Calculated properties

[r2SCAN+rVV10] La2AgPtGa4Al8 [I4/mmm]: unit cell volume = 609.3 Å³, number of atoms in the cell = 32
[DFT-HSE06] Ga1 N6 Sc2 Y3 [P4/mmm]: unit cell volume = 153.9 Å³, number of formula units Z = 1, volume per atom = 12.82 Å³
[DFT-r2SCAN] Pd1 Sn1 Y1 [P-62m]: unit cell volume (Z = 3) = 195.4 Å³
[DFT-PBEsol] C1 In1 Nb1 Ta1 [P-3m1]: unit cell volume (Z = 2) = 123.1 Å³
[DFT-HSE06] Ag1 Au2 Cu1 S8 [P2]: unit cell volume (Z = 1) = 243.4 Å³, volume per atom = 20.29 Å³
[PBE+D3(BJ)] Ga4 S1 Se3 [P3m1]: unit cell volume = 190.0 Å³, number of formula units Z = 1
[DFT-r2SCAN] B2 Cs1 F8 K1 [R-3m]: unit cell volume (hexagonal axes) = 559.4 Å³, number of atoms in the cell = 36
[LDA+U] Cd3Cu2MgO6 [P4mm]: unit cell volume (12 atoms) = 151.8 Å³, volume per atom = 12.65 Å³
[DFT-r2SCAN] ScAlO3 [R-3c]: unit cell volume (hexagonal axes, Z = 6) = 282.5 Å³, volume per atom = 9.416 Å³
[DFT-r2SCAN] Cu4 Fe1 In8 Mn3 O20 [Pmm2]: unit cell volume (Z = 1) = 452.2 Å³
[r2SCAN+SOC] MAX-phase V2GeC: unit cell volume = 93.90 Å³, number of formula units Z = 2, volume per atom = 11.74 Å³
[optB86b-vdW] Au2 Mo3 [I4/mmm]: unit cell volume (10 atoms) = 163.6 Å³
[DFT-r2SCAN] Ba2Mn3As4 [Ibam]: unit cell volume = 883.8 Å³, number of atoms in the cell = 36, volume per atom = 24.55 Å³
[DFT-r2SCAN] Ba2CoAuN [P4/mmm]: unit cell volume (5 atoms) = 119.1 Å³
[r2SCAN+rVV10] Rb2PdI6 (rubidium hexaiodopalladate(IV)) [I4/mmm]: unit cell volume = 695.7 Å³, number of atoms in the cell = 18
[r2SCAN0] Ag2 Cs2 S4 Ti1 [P4_2/mcm]: unit cell volume (18 atoms) = 508.1 Å³
[DFT-r2SCAN] Au1 S7 Sm3 Sn1 [P6_3]: unit cell volume = 539.8 Å³, number of atoms in the cell = 24, volume per atom = 22.49 Å³
[DFT-PBE] Eu3S4 [I-43d]: unit cell volume = 629.7 Å³, number of atoms in the cell = 28
[OFR2] Cu1 Si1 [F-43m]: unit cell volume = 145.1 Å³, number of atoms in the cell = 8
[SCAN] In1 N8 Sc5 Y2 [C222]: unit cell volume = 396.7 Å³, number of atoms in the cell = 32, volume per atom = 12.40 Å³
[r2SCAN+rVV10] HgTe (mercury(II) telluride) [Pa-3]: unit cell volume (16 atoms) = 501.3 Å³
[r2SCAN+rVV10] Bi1 Ca1 K1 [P4/nmm]: unit cell volume = 240.1 Å³, number of formula units Z = 2
[DFT-PBEsol] Cu1 Si3 [P-6m2]: unit cell volume = 52.98 Å³, number of formula units Z = 1, volume per atom = 13.24 Å³
[DFT-PBEsol] Cd2 Cu1 [I4/mmm]: unit cell volume = 102.0 Å³, number of formula units Z = 2